Formula & Theory & Electron band mass [m0] \\
\hline
pyrite-type MgF$_{2}$ & r²SCAN & 0.52 \\